Formula; Symmetry; Method; Average distance from Ag to its 4 nearest neighbors [Å]
Ag2CdS2Se2Sn; No. 5; DFT (r2SCAN); 2.599